Calculated properties

Formula  Space group  Case  Functional  Remark  Result
SnBa2  Pnma  holes  r2SCAN + spin-orbit coupling  The undoped crystal's own electrons and holes change the coefficient by 10 μV/K or more up to 10¹⁹ per cm³ at 600 K and up to 10²⁰ at 900 K, and the second set's often at heavier doping and lower temperature too. Those values, of which some even have their sign reversed, hang on the gap, and on giving electrons and holes the same relaxation time. r2SCAN usually makes a gap too narrow. HSE06 gives these bands a gap of 0.38 eV  Seebeck coefficient at room temperature and a carrier concentration of 1e+18 cm⁻³ 400 μV K⁻¹; Seebeck coefficient at room temperature and a carrier concentration of 1e+19 cm⁻³ 214 μV K⁻¹; Seebeck coefficient at room temperature and a carrier concentration of 1e+20 cm⁻³ 69 μV K⁻¹; Seebeck coefficient at room temperature and a carrier concentration of 1e+21 cm⁻³ 48 μV K⁻¹
Tl2GeTe3  Pnma  -  r2SCAN meta-GGA  -  atomic volume 34 Å3/atom